Ir2ZnAl8 [C2/m] | DFT-r2SCAN | states at the Fermi level: 0.22 per eV per atom